YNi$_{2}$Zn$_{9}$ in I4$_{1}$/amd by r²SCAN → shear modulus μ 40.6 GPa, Young modulus 109 GPa, Poisson ratio 0.34, mass per unit volume 7.61 g/cm³, modulus of hydrostatic compression 110 GPa, universal anisotropy index A^U 0.51
Sr$_{6}$AgPt in P3 by PET-OMat-S (machine-learned potential) → G$_{VRH}$ 10.11 GPa, Hill Young's modulus E$_{H}$ 25.44 GPa, max. Γ phonon freq. (computed cell) 136.6 1/cm, relative energy vs. R$\bar{3}$ ordering 4.596 meV per atom, Hill-averaged Poisson ratio 0.257, polycrystalline longitudinal sound velocity 2.850 km s⁻¹